Calculated properties

r2SCAN with HSE06's shift run on Se-Ge glass (12 at.% Ge, balance Se) (remark: a learned potential made the glass; this method failed a lab check: Tauc gap, between like materials) finished: calculated Tauc gap = 1.639 eV